DFT results

Calculations on Rb₄B₉Se₉ (P1̄) with DFT (r2SCAN) yield an electron DOS mass mde of 1.1 m₀, a NC (300 K) of 2.8e+19 cm⁻³, an energy offset of the second conduction band from the first of 0.19 eV, a hole effective mass mp* of 1.8 m₀, a hole density-of-states effective mass of 1.8 m₀ and an effective density of states in the valence band at room temperature of 6.3e+19 cm⁻³.

Calculations on Zr₄CSb₂P (P3̄m1) with DFT (r2SCAN) yield an interband ε2 at 0.5 eV of 48, an interband ε2 at 0.75 eV of 30, an interband ε2 at 1 eV of 28, an interband ε2 at 1.25 eV of 28, an interband ε2 at 1.5 eV of 24 and an interband ε2 at 2 eV of 18.